According to GGA-PBEsol, ZnNi2Co (I4/mmm, #139) has a D(E) averaged from about 0.4 eV below to about 0.4 eV above E_F of 1.112 states/eV per atom, a spin polarization ratio near the Fermi energy of -57.43 % and a maximum local spin moment of 1.525 μB.

According to GGA-PBEsol, Rb3NiO2 (P42/mnm) has a D(E) averaged from about 0.4 eV below to about 0.4 eV above E_F of 0.469 states/eV per atom, a spin polarization ratio near the Fermi energy of -98.22 % and a maximum local spin moment of 0.746 μB.

According to GGA-PBEsol, a P substitutional on N (4-fold site) in U2N3 (P-3m1, #164) (1 in 18) has a D(E) averaged from about 0.4 eV below to about 0.4 eV above E_F of 1.327 states/eV per atom, a spin polarization ratio near the Fermi energy of 60.40 %, a total spin moment per cell of 17.93 μB and a maximum local spin moment of 1.200 μB.

According to r2SCAN+SOC, an Al substitutional on Ge (next to 4 Au and 4 Hf) in ordered Hf0.5Zr0.5AuGe2 (P4mm, #99) (1 in 16) has a D(E) averaged from about 0.4 eV below to about 0.4 eV above E_F of 0.399 states/eV per atom.

According to HSE, AlIrO4 (I4_1md, #109) (at 10 GPa) has a D(E) averaged from about 0.4 eV below to about 0.4 eV above E_F of 0.153 states/eV per atom.

At the r²SCAN level, HfPt3La2Ge4 (P-4m2, #115) shows a D(E) averaged from about 0.4 eV below to about 0.4 eV above E_F of 0.347 states/eV per atom.

According to GGA-PBEsol, Hg substituting for Al (site 2 of 3) in Ti2Cu3Al3 (Pmmm) (1 in 12) has a D(E) averaged from about 0.4 eV below to about 0.4 eV above E_F of 0.766 states/eV per atom.

At the GGA-PBEsol level, Cl substituting for O (4-fold site) in BaCaCuBiO5 (P4mm) (1 in 20) shows a D(E) averaged from about 0.4 eV below to about 0.4 eV above E_F of 0.220 states/eV per atom and a maximum local spin moment of 0.000 μB.